Calculated properties

r²SCAN+rVV10 gives Cu₂YSb₂O₄Se₂ (No. 139) a Sb 5p PDOS per atom integrated over occupied states of 1.5, an occupied Sb 5p band center relative to the Fermi level of -5.32 eV, an O 2p PDOS per atom integrated over occupied states of 5.0, an occupied O 2p band center relative to the Fermi level of -4.78 eV, a Se 4p PDOS per atom integrated over occupied states of 4.8 and an occupied Se 4p band center relative to the Fermi level of -3.39 eV.

r²SCAN+rVV10 gives Ca2HgUS6 (R3) a Hg 5d PDOS per atom integrated over occupied states of 9.9, a mean energy of the filled mercury 5d states measured from the valence band edge of -6.08 eV, a U 6d PDOS per atom integrated over occupied states of 2.9, a U 5f PDOS per atom integrated over occupied states of 2.7, a mean energy of the filled uranium 5f states measured from the valence band edge of -0.92 eV and a S 3p PDOS per atom integrated over occupied states of 4.7.